Computed values

1. MgPd2Sn (P4/mmm): DFT-r2SCAN total magnetic moment 0.00 μB/formula unit